First-principles data

When NaGaSnP2 (space group P63mc, no. 186) is calculated with r2SCAN+rVV10, the enthalpy of formation is -0.43 eV atom⁻¹.

We ran r2SCAN+rVV10 on 3R-molybdenum(IV) telluride (space group R3m, no. 160) and found that its maximum phonon wavenumber is 293 cm⁻¹, its highest longitudinal-optic mode frequency at the Brillouin zone centre is 293 cm⁻¹, its centroid of the phonon DOS is 159 cm⁻¹, its Debye temperature from the mean phonon frequency is 305 K, its largest phonon band gap is 43 cm⁻¹ and its energy of zero-point lattice vibrations is 29.5 meV atom⁻¹.